DFT results

1. YNbO4 (space group P2/c): DFT (r2SCAN) magnetic moment 0.00 μB per atom
2. CoSbSe (space group Pbca): r2SCAN+rVV10 magnetic moment 0.00 μB per atom
3. TiV2Pt (space group Ama2): DFT (r2SCAN) magnetic moment 0.00 μB per atom
4. Ru2VO6 (space group Pc): r2SCAN+U (remark: the magnetic order is undecided) magnetic moment 0.05 μB per atom
5. Sc3ReB7 (space group Cmcm): DFT (r2SCAN) (remark: the magnetic order is undecided) magnetic moment 0.04 μB per atom
6. K2SrTa2O7 (space group I4/mmm): DFT (r2SCAN) magnetic moment 0.00 μB per atom
7. CoPt7 (space group Fm-3m): DFT (r2SCAN) magnetic moment 0.59 μB per atom
8. K2Au2NpSe4 (space group C2/m): r2SCAN+rVV10 magnetic moment 0.00 μB per atom
9. C4H18Cl2CuN10O2 (space group P-1): r2SCAN+rVV10 magnetic moment 0.00 μB per atom
10. CsRbMgCrH6 (space group P3m1), spins ferromagnetic: HSEsol magnetic moment 0.20 μB per atom
11. UFe2Si2 (space group I4/mmm), (1 0 0) face, slab thickness = 7.8 Å: vdW-DF-cx+SOC (remark: doubtful) magnetic moment 0.03 μB per atom
12. BaCaPb (space group Pnma): HSE06+D3 magnetic moment 0.00 μB per atom
13. MgAl10O16 (space group R3m): DFT (r2SCAN) magnetic moment 0.00 μB per atom
14. Ni2Rh4IrPt (space group P4/mmm): DFT (r2SCAN) magnetic moment 0.49 μB per atom
15. Fe2Co (space group I4/mmm), (110) surface, 7.9 Å film: hybrid DFT (HSE06) (remark: doubtful: the cells may be in different spin or electronic states, so their differences needn't come from the stated change) magnetic moment 2.62 μB per atom
16. Hg5Cd12GeSe6S12 (space group P1): r2SCAN+rVV10 magnetic moment 0.00 μB per atom